DFT results

Calculations on monoclinic Zn₂Sn₂PAs₃ in C2 with r2SCAN yield a unit cell volume of 393.3 Å³ and a number of atoms in the cell of 16.
Calculations on Ga5AlAs6 in P3m1 with PBEsol yield a cell volume V (Z = 1) of 272.1 Å³ and a volume per atom of 22.68 Å³.
Calculations on tetragonal AgIn₂SbTe₂ in I4̄m2 with PET-OMAD-S (machine-learned potential) yield a cell volume V of 404.2 Å³, a number of atoms in the cell of 12 and a volume per atom of 33.69 Å³.
Calculations on tetragonal LaEuScO₄ in I4mm with r2SCAN yield a unit-cell volume (Z = 2) of 202.7 Å³ and a volume per atom of 14.48 Å³.
Calculations on trigonal BaIrSiO₆ in P312 with HSE03 yield a conventional cell volume of 123.8 Å³ and a number of atoms in the cell of 9.
Calculations on tetragonal PtHg in P4/mmm with r2SCAN yield a cell volume of 35.18 Å³ and a number of atoms in the cell of 2.
Calculations on triclinic SrCuSb₂O₅ in P1̄ with r2SCAN yield a conventional cell volume of 308.5 Å³ and a number of atoms in the cell of 18.
With r2SCAN, we obtain for monoclinic Na₂Cu₂PoO₆ in C2/m a conventional cell volume of 288.2 Å³, a number of formula units Z of 2 and a volume per atom of 13.10 Å³.
With r2SCAN+rVV10, we obtain for Bi4SiTe7 in P-3m1 a volume of the conventional unit cell of 397.7 Å³ and a number of atoms in the cell of 12.
With r2SCAN+rVV10, we obtain for triclinic BaBi₂O₄ in P1̄ a cell volume V (Z = 4) of 520.0 Å³.
With PBE, we obtain for monoclinic Ni₂GeSi in P2₁/c a conventional cell volume of 207.8 Å³, a number of formula units Z of 4 and a volume per atom of 12.99 Å³.
With r2SCAN, we obtain for NaAlSe2 in I-42d a unit-cell volume (16 atoms) of 418.7 Å³.